DFT results

With r2SCAN+U, we obtain for CuFeAlO4 (P21) (at 600 K) a cubic forces at classical thermal displacements percent of harmonic of 22, a four phonon percent of heat carrying phonons scattering of 16 and a tunnelling percent of conductivity of 26.

Calculations on CaCoTe₂O₈ (Cmmm) with r2SCAN+U shifted to the HSE06 gap yield a theoretical onset above band gap of 0.67 eV, an onset of direct absorption at 10 per μm of 3.51 eV, a direct absorption at 589 nm of 0.00 per μm and an efficiency of an ideal solar cell 0.5 μm thick by direct absorption of 7.9 %.

With DFT (r2SCAN), we obtain for BaSrHf₂O₆ (I4̄2m) a density of 7.96 g/cm³.

Calculations on ZnO(101̄0) contacted by TiP with DFT (r2SCAN) yield an interface energy of -0.97 J/m².

With r2SCAN with HSE06 band edges, we obtain for the arsenic vacancy (V_As) in CaAs₂O₆ (P3̄1m) a unpaired electrons (charge 0) of 1, a unpaired electrons (charge -1) of 0.00, a unpaired electrons (charge -2) of 1, a unpaired electrons (charge -3) of 0.00 and a unpaired electrons (charge -4) of 1.

Calculations on Si5C (P3m1) (+1.6% biaxial strain in the (0001) plane) with DFT (r2SCAN) (remark: without LO-TO splitting) yield a highest zone-center phonon frequency of 735 cm⁻¹.

With r2SCAN+rVV10, we obtain for YPd₃(111) covered by PtCoO₂(0001) a work of separation of 4.89 J/m², a shortest distance across of 2.77 Å and a contact potential of 0.877 eV.

Calculations on MgHg₃Se₄ (P4̄3m) with r2SCAN+SOC yield a valence split off energy of 0.27 eV, a valence spin splitting of 11 meV and a conduction spin splitting of 0.00 meV.

With hybrid DFT (HSE06), we obtain for a random alloy of Bi₀.₃₇₅Y₀.₆₂₅VO₄ (I4₁/amd) a theoretical band gap of 4.16 eV.

With r2SCAN+rVV10 shifted to the HSE06 gap, we obtain for Ag2CdGeTe3Se (Cm) a theoretical onset above band gap of 0.03 eV, an onset of direct absorption at 10 per μm of 1.45 eV, a direct absorption at 589 nm of 23 per μm and an efficiency of an ideal solar cell 0.5 μm thick by direct absorption of 20.0 %.

Calculations on a self-trapped electron in TiO₂-II with DFT (r2SCAN) yield a trapping energy of 0.24 eV, a level below conduction band of 0.79 eV and a distortion energy of 0.55 eV.

With DFT (r2SCAN), we obtain for LaIr₂GaSi (I4mm) a plasma frequency of 4.37 eV, a rms Fermi velocity of 5.28 ×10⁵ m/s, a resistivity times mean free path of 15.5 ×10⁻¹⁶ Ω m², a lowest plasma frequency of 3.39 eV, a highest plasma frequency of 5.84 eV and a resistivity times mean free path along best axis of 9.11 ×10⁻¹⁶ Ω m².

Calculations on NaSnN (P6₃mc) (at T = 600 K) with r2SCAN+rVV10 yield a lattice thermal conductivity of 6.9 W/(m K), an isotopically pure lattice thermal conductivity of 7.2 W/(m K), a lattice thermal conductivity in 100 nm grains of 5.4 W/(m K), a lattice thermal diffusivity of 3.0 mm²/s, an isochoric heat capacity of 2.31 MJ/(m³ K) and a heat capacity weighted anharmonic linewidth percent of frequency of 3.0.

Calculations on K(110) on LaAlO3(11−20) (rhombohedral perovskite structure) with r2SCAN+rVV10 with HSE06 band edges yield an electron barrier of 0.52 eV.

With PBE0, we obtain for La on Zr's site next to Y on Zr's site in ZrSiO4 (I41/amd) (remark: a lower state of La_Zr–Y_Zr(+1) may be missing) a transition level above valence band (+1/0) of 0.57 eV.

Calculations on In3Al3P4As2 (P3m1) (+1% biaxial strain in the (0001) plane) with hybrid DFT (HSE06) yield a lattice constant a of 4.103 Å, a lattice constant c of 19.88 Å, a density of 4.006 g/cm³, a mean distance to the nearest neighbour of 2.468 Å, a shortest distance from As to its first shell of neighbours of 2.444 Å and a longest distance from As to its first shell of neighbours of 2.575 Å.

Calculations on SrCuO₆I (P3̄1c) ((0001) in-plane biaxial strain of -3%, no out-of-plane cell relaxation) with DFT-PBEsol (remark: doubtful: the average over energy may be far from the value at the Fermi level itself, and can even change the other way) yield a density of states within about 0.4 eV of the Fermi level of 0.552 states/eV per atom.

With DFT (r2SCAN), we obtain for Zr₂NiSi (Amm2) an interband ε2 (0.5 eV) of 38, an interband ε2 (0.75 eV) of 41, an interband ε2 (1 eV) of 36, an interband ε2 (1.25 eV) of 32, an interband ε2 (1.5 eV) of 28 and an interband ε2 (2 eV) of 20.

Calculations on Sr₂LaNpO₆ (P2₁/c) with r2SCAN+U yield an electrons per atom (filled shells, La 5d) of 1.2, a band centre from the valence band top (filled shells, La 5d) of -3.41 eV, an electrons per atom (filled shells, La 4f) of 0.3, a band centre from the valence band top (filled shells, La 4f) of -2.44 eV, an electrons per atom (filled shells, Np 6d) of 1.6 and a band centre from the valence band top (filled shells, Np 6d) of -3.85 eV.

With DFT (r2SCAN), we obtain for MgCdTi₂O₆ (R3) a nearest neighbours (Ti–O) of 1.87 Å, a nearest neighbours (Mg–O) of 2.07 Å and a nearest neighbours (Cd–O) of 2.20 Å.

With DFT (r2SCAN), we obtain for CaTaN₂ (R3̄m) a least plasma energy over polarisations of 3.94 eV, a ratio of the second-greatest to the greatest of the three principal plasma energies of 1, a share of sunlight that a flat surface absorbs of 50 %, a transmittance of daylight through a film 200 nm thick of 1 %, a plasmonic quality −ε1/ε2 at 555 nm of 0.00 and a reflectance at 555 nm of 26 %.

With r2SCAN+SOC, we obtain for Ho₂Mo₂C₃ (C2/m) (remark: The undoped crystal's own electrons and holes change the coefficient by 10 μV/K or more up to 10²¹ per cm³ at 300 K, up to 10²¹ at 600 K and up to 10²¹ at 900 K, and the second set's often at heavier doping and lower temperature too. Those values, of which some even have their sign reversed, hang on the overlap, and on giving electrons and holes the same relaxation time. r2SCAN can close a real gap) a undoped conductivity over relaxation time (best conducting, 300 K) of 230 ×10¹⁸ per Ω m s, a undoped conductivity over relaxation time (best conducting, 600 K) of 240 ×10¹⁸ per Ω m s, a undoped conductivity over relaxation time (best conducting, 900 K) of 250 ×10¹⁸ per Ω m s, a undoped conductivity over relaxation time (second, 300 K) of 170 ×10¹⁸ per Ω m s, a undoped conductivity over relaxation time (second, 600 K) of 170 ×10¹⁸ per Ω m s and a undoped conductivity over relaxation time (second, 900 K) of 170 ×10¹⁸ per Ω m s.

Calculations on Ba2BiNbO6 (R-3) with DFT (r2SCAN) yield a mean Bader charge (Ba) of 1.59 e, a mean Bader charge (Bi) of 1.93 e, a mean Bader charge (Nb) of 2.84 e and a mean Bader charge (O) of -1.33 e.

Calculations on LiNpN2 (I41/amd) with DFT (r2SCAN) yield a sizes of spin moments (with spin-orbit coupling, Np) of 1.77 μB, a sizes of spin moments (with spin-orbit coupling, N) of 0.16 μB and a net spin moment (with spin-orbit coupling) of 1.84 μB per formula unit.